Calculations on TlSbF4 (space group C2) (+2% biaxial strain in the (001) plane, other dimensions held) with DFT (PBEsol) (remark: doubtful: it relaxed to a cell whose proportions differ from the given one's by over 8%) yield an E_strained − E_unstrained of 1.403 meV/atom and a mean in-plane normal stress in the tension-positive convention of 0.531 GPa.

Calculations on Fe5 Pt1 (space group Cmmm) with DFT (r2SCAN) yield a DOS(E_F) of 0.38 per eV per atom.

With DFT (r2SCAN), we obtain for the (11-20) surface of AcCuTeO6 (space group P312) (7.8 Å film) an avg. NN distance r_NN of 1.922 angstrom, a slab thickness d between the centres of the outermost atoms of 6.926 angstrom and a shortest interatomic distance of 1.777 angstrom.

With DFT (r2SCAN), we obtain for CsKZnSn (space group P21/m) a magnitude of the K quadrupole coupling constant of 0.997 MHz, a highest ν_NQR(K) of 0.499 MHz, a principal EFG component V_zz at the Zn site of -13.2 ×10²¹ V/m², a η_Q(Zn) of 0.26, a magnitude of the Zn quadrupole coupling constant of 38.8 MHz and a highest ν_NQR(Zn) of 11.5 MHz.